Calculated properties

formula, symmetry, system, method, isomer shift against a source of ¹⁸⁹Ir (Os) [mm/s]
PbCrOsO6, #149, 189Os Mössbauer spectrum, r²SCAN, -1.26